{"formula": "Hf3Pd2Cu", "sg": "P4/mmm", "xc": "r2SCAN", "colour CIELAB (L*)": 81, "colour CIELAB (a*)": 0.00, "colour CIELAB (b*)": 23, "colour CIELAB (C*)": 23}
{"formula": "orthorhombic Pd₃SbTe", "sg": "Pmc2₁", "xc": "r2SCAN", "colour CIELAB (L*)": 81, "colour CIELAB (a*)": -3, "colour CIELAB (b*)": 7, "colour CIELAB (C*)": 8}
{"formula": "trigonal TiPdZn", "sg": "P3̄m1", "xc": "r2SCAN", "colour CIELAB (L*)": 79, "colour CIELAB (a*)": -4, "colour CIELAB (b*)": 10, "colour CIELAB (C*)": 11}
{"formula": "tetragonal YPt₂Al₂", "sg": "I4/mmm", "xc": "r2SCAN", "colour CIELAB (L*)": 85, "colour CIELAB (a*)": -2, "colour CIELAB (b*)": 20, "colour CIELAB (C*)": 20}
{"formula": "InGa3", "sg": "Fm-3m", "xc": "r2SCAN", "colour CIELAB (L*)": 98, "colour CIELAB (a*)": 0.00, "colour CIELAB (b*)": 0.00, "colour CIELAB (C*)": 0.00}
{"formula": "orthorhombic LaPt₂Zn", "sg": "Pmmn", "xc": "r2SCAN", "colour CIELAB (L*)": 80, "colour CIELAB (a*)": -1, "colour CIELAB (b*)": 7, "colour CIELAB (C*)": 7}
{"formula": "tetragonal BaAg₂GaGe", "sg": "P4/nmm", "xc": "r2SCAN", "colour CIELAB (L*)": 82, "colour CIELAB (a*)": -5, "colour CIELAB (b*)": 25, "colour CIELAB (C*)": 26}
{"formula": "monoclinic Sc₂Ir₂Ga₃", "sg": "C2/m", "xc": "r2SCAN", "colour CIELAB (L*)": 73, "colour CIELAB (a*)": 4, "colour CIELAB (b*)": 0.00, "colour CIELAB (C*)": 4}
{"formula": "Mg7Cu2Ga2", "sg": "C2/m", "xc": "r2SCAN", "colour CIELAB (L*)": 92, "colour CIELAB (a*)": 0.00, "colour CIELAB (b*)": 1, "colour CIELAB (C*)": 1}
{"formula": "tetragonal La₂Ni₄AgSb₃", "sg": "P4̄m2", "xc": "r2SCAN", "colour CIELAB (L*)": 73, "colour CIELAB (a*)": -2, "colour CIELAB (b*)": 6, "colour CIELAB (C*)": 6}
{"formula": "monoclinic Ca₂RhGa₂", "sg": "C2/m", "xc": "r2SCAN", "colour CIELAB (L*)": 80, "colour CIELAB (a*)": -1, "colour CIELAB (b*)": 6, "colour CIELAB (C*)": 6}
{"formula": "trigonal Hf₃C₂N", "sg": "P3̄m1", "xc": "r2SCAN", "colour CIELAB (L*)": 57, "colour CIELAB (a*)": 5, "colour CIELAB (b*)": -2, "colour CIELAB (C*)": 5}
{"formula": "cubic MgRhCu₄", "sg": "F4̄3m", "xc": "r2SCAN", "colour CIELAB (L*)": 86, "colour CIELAB (a*)": 0.00, "colour CIELAB (b*)": 1, "colour CIELAB (C*)": 1}
{"formula": "monoclinic CaAu₂Al₃", "sg": "C2/m", "xc": "r2SCAN", "colour CIELAB (L*)": 80, "colour CIELAB (a*)": 2, "colour CIELAB (b*)": 4, "colour CIELAB (C*)": 5}
{"formula": "monoclinic KPd₂Bi₂", "sg": "C2/m", "xc": "r2SCAN+rVV10", "colour CIELAB (L*)": 75, "colour CIELAB (a*)": -3, "colour CIELAB (b*)": 5, "colour CIELAB (C*)": 6}
{"formula": "MnNiRuSn", "sg": "F-43m", "xc": "r2SCAN", "colour CIELAB (L*)": 75, "colour CIELAB (a*)": 0.00, "colour CIELAB (b*)": 4, "colour CIELAB (C*)": 4}
{"formula": "NiIrZnSn", "sg": "F-43m", "xc": "r2SCAN", "colour CIELAB (L*)": 73, "colour CIELAB (a*)": 0.00, "colour CIELAB (b*)": 5, "colour CIELAB (C*)": 5}
{"formula": "tetragonal LaCoPdAs₂", "sg": "P4/nmm", "xc": "r2SCAN", "colour CIELAB (L*)": 69, "colour CIELAB (a*)": 2, "colour CIELAB (b*)": -1, "colour CIELAB (C*)": 2}
{"formula": "ThTcAl", "sg": "Pnma", "xc": "r2SCAN", "colour CIELAB (L*)": 79, "colour CIELAB (a*)": 0.00, "colour CIELAB (b*)": -3, "colour CIELAB (C*)": 3}
{"formula": "rhombohedral Mg₂SnN", "sg": "R3̄m", "xc": "r2SCAN", "colour CIELAB (L*)": 82, "colour CIELAB (a*)": 3, "colour CIELAB (b*)": -1, "colour CIELAB (C*)": 3}
{"formula": "tetragonal Ti₅AlSb₂", "sg": "I4/mcm", "xc": "r2SCAN", "colour CIELAB (L*)": 73, "colour CIELAB (a*)": 3, "colour CIELAB (b*)": 3, "colour CIELAB (C*)": 5}
{"formula": "tetragonal CaY₂Sn₂", "sg": "P4/mbm", "xc": "r2SCAN", "colour CIELAB (L*)": 75, "colour CIELAB (a*)": -2, "colour CIELAB (b*)": 1, "colour CIELAB (C*)": 3}
{"formula": "monoclinic Mg₂Ag₅Au₅", "sg": "C2/m", "xc": "r2SCAN", "colour CIELAB (L*)": 93, "colour CIELAB (a*)": -4, "colour CIELAB (b*)": 20, "colour CIELAB (C*)": 20}
{"formula": "monoclinic PdCu₂Au₂Zn₂", "sg": "C2/m", "xc": "r2SCAN", "colour CIELAB (L*)": 84, "colour CIELAB (a*)": 3, "colour CIELAB (b*)": 12, "colour CIELAB (C*)": 13}
{"formula": "tetragonal HfZr₂NbN", "sg": "P4/mmm", "xc": "r2SCAN", "colour CIELAB (L*)": 79, "colour CIELAB (a*)": 2, "colour CIELAB (b*)": 4, "colour CIELAB (C*)": 4}
{"formula": "tetragonal NbMoRu", "sg": "P4/nmm", "xc": "r2SCAN", "colour CIELAB (L*)": 84, "colour CIELAB (a*)": 2, "colour CIELAB (b*)": 1, "colour CIELAB (C*)": 2}
{"formula": "tetragonal Eu₂UF₈", "sg": "I4/mmm", "xc": "r2SCAN+U", "colour CIELAB (L*)": 30, "colour CIELAB (a*)": -2, "colour CIELAB (b*)": 1, "colour CIELAB (C*)": 2}
{"formula": "monoclinic Rh₄Sb₃As", "sg": "Pm", "xc": "r2SCAN", "colour CIELAB (L*)": 76, "colour CIELAB (a*)": 0.00, "colour CIELAB (b*)": 5, "colour CIELAB (C*)": 5}
{"formula": "rhombohedral BaMg₄In₂", "sg": "R3̄m", "xc": "r2SCAN", "colour CIELAB (L*)": 84, "colour CIELAB (a*)": 0.00, "colour CIELAB (b*)": 0.00, "colour CIELAB (C*)": 1}
{"formula": "orthorhombic LaYAl₂", "sg": "Imm2", "xc": "r2SCAN", "colour CIELAB (L*)": 81, "colour CIELAB (a*)": 1, "colour CIELAB (b*)": -1, "colour CIELAB (C*)": 1}
{"formula": "monoclinic Mg₂NiZn₂", "sg": "C2/c", "xc": "r2SCAN", "colour CIELAB (L*)": 85, "colour CIELAB (a*)": 0.00, "colour CIELAB (b*)": -2, "colour CIELAB (C*)": 2}
{"formula": "Pd6CuAl", "sg": "P4/mmm", "xc": "r2SCAN", "colour CIELAB (L*)": 84, "colour CIELAB (a*)": -1, "colour CIELAB (b*)": 6, "colour CIELAB (C*)": 6}